1. monoclinic MnO<sub>3</sub>Sc in P2<sub>1</sub>/c, monoclinic: r2SCAN+U (remark: without LO-TO splitting) highest zone-center phonon frequency 634 cm-1
2. tetragonal AlLa<sub>2</sub>Pd<sub>3</sub>Sn<sub>4</sub> in P-4m2, tetragonal: r2SCAN meta-GGA absorption of a small sphere in water (400 to 700 nm) 16 μm²/μm³, absorption of a small sphere in water (700 to 1350 nm) 6.4 μm²/μm³
3. orthorhombic MgO<sub>4</sub>PtZn in Imma, orthorhombic: r2SCAN+SOC undoped Seebeck coefficient with scattering by density of states (900 K) -724 μV/K
4. tetragonal PdHg (101)/orthorhombic GeAsSe (001) junction: r2SCAN+rVV10 shortest distance across 2.52 Å, interface dipole 0.27 eV